| formula | space group | theory | result |
|---|---|---|---|
| In2Al3P5 | R-3m, no. 166 | r2SCAN | cell volume V (hexagonal axes, 30 atoms) 537.9 Å³ |
| AcMoBO6 | P21, no. 4 | r2SCAN+rVV10 | cell volume V (Z = 2) 241.4 Å³ |
| RaCo3V2O8(OH)2 | R-3m, no. 166 | r2SCAN+U | volume of the unit cell (hexagonal axes) 648.0 Å³; number of formula units Z 3 |
| Ti4Ga3Al | Pmmm | MACE-MPA-0 (machine-learned potential) | cell volume V 126.3 Å³; number of formula units Z 1 |
| Na3Ti2CoO6 | C2/m, no. 12 | r2SCAN | unit cell volume (24 atoms) 250.7 Å³ |
| Y2Zr3O9 | P1, no. 1 | r2SCAN | cell volume (28 atoms) 350.6 Å³ |
| HfVCN | R3m, no. 160 | r2SCAN | unit-cell volume (hexagonal axes, Z = 3) 124.9 Å³ |
| Pb4Zr2HfSnO12 | I4mm, no. 107 | PBE | volume of the conventional unit cell (Z = 2) 586.1 Å³ |